r2SCAN+rVV10 run on monoclinic ordered Cs₀.₅Li₀.₅Cl [C2/c, no. 15] finished: rms displacement along one axis at 0 K (Cs) = 0.052 Å, rms displacement along one axis at 0 K (Li) = 0.091 Å, rms displacement along one axis at 0 K (Cl) = 0.069 Å